Simulation summary

| compound | symmetry | functional | in-plane (ab) electron effective mass [m_e] | c-axis electron effective mass [m_e] |
|---|---|---|---|---|
| Al2O3 | R3m, No. 160 | r2SCAN meta-GGA | 0.37 | 0.44 |
| CsTl2AcCl6 | R3, No. 146 | r2SCAN+rVV10 | 1.5 | 0.95 |